Simulation summary

formula  space group  system  functional  peak τ-scaled power factor σS²/τ at 300 K [×10¹⁰ W/(m K² s)]  peak τ-scaled power factor σS²/τ at 600 K [×10¹⁰ W/(m K² s)]  peak τ-scaled power factor σS²/τ at 900 K [×10¹⁰ W/(m K² s)]
HgNO<sub>3</sub>I  Pnma  free carriers (electrons)  HSE06+SOC  9.7  19  25
Ba8SrB6N12  Pm-3m  electrons  r2SCAN+SOC  11  30  52